Simulation summary

| crystal | space group | theory | result |
|---|---|---|---|
| NaGd2IrS2 | P-3m1 | DFT (r2SCAN) | magnetic moment per formula unit 0.00 μB |
| Cs3Hf3Ge3SbO16 | R3m | r2SCANh | total magnetization per formula unit 0.00 Bohr magnetons |
| Ru2ZrSn | Fm-3m | DFT (PBE) | magnetic moment per formula unit 0.00 μB |
| GeW2O8 | P2/c | hybrid DFT (HSE06) | total spin moment 0.00 μB/formula unit |